DFT results

## SrSnTe2 (P4/mmm)
HSE06+SOC results
undoped conductivity over relaxation time (a, 300 K): 6.8e-05 ×10¹⁸ per Ω m s
undoped conductivity over relaxation time (a, 600 K): 0.024 ×10¹⁸ per Ω m s
undoped conductivity over relaxation time (a, 900 K): 0.25 ×10¹⁸ per Ω m s
undoped conductivity over relaxation time (c, 300 K): 5.2e-05 ×10¹⁸ per Ω m s
undoped conductivity over relaxation time (c, 600 K): 0.017 ×10¹⁸ per Ω m s
undoped conductivity over relaxation time (c, 900 K): 0.16 ×10¹⁸ per Ω m s

## HfPtCu (Pnma)
r²SCAN results
bulk modulus: 177 GPa

## Mg15Cu (P-6m2)
r²SCAN results
permittivity at 633 nm (ε1): -34
permittivity at 633 nm (ε2): 10

## CsClI6 (R-3m)
HSE12 results
calculated band gap: 2.07 eV

## RbMg(CO3)F (P-62m)
r²SCAN results
energy above hull: 0.0 meV/atom
cohesive energy: 5.23 eV/atom
density: 3.40 g/cm³

## AgCuAl2Te4 (I-42m), free holes
r²SCAN+SOC results
remark: The undoped crystal's own electrons and holes change the coefficient by 10 μV/K or more up to 10¹⁸ per cm³ at 900 K, and the second set's often at heavier doping and lower temperature too. Those values hang on the gap, and on giving electrons and holes the same relaxation time. r2SCAN usually makes a gap too narrow. HSE06 gives these bands a gap of 1.30 eV
Seebeck coefficient at 900 K (doping 1e+18 per cm³): 568 μV/K
Seebeck coefficient at 900 K (doping 1e+19 per cm³): 443 μV/K
Seebeck coefficient at 900 K (doping 1e+20 per cm³): 261 μV/K
Seebeck coefficient at 900 K (doping 1e+21 per cm³): 123 μV/K

## C2/m Ni3Sn4 (100)/I41/a AgTcO4 (101)
r²SCAN+rVV10 results
shortest distance across: 1.77 Å

## Fm-3m HfC (100)/P41212 SiO2 (001)
r²SCAN+rVV10 results
shortest distance across: 1.86 Å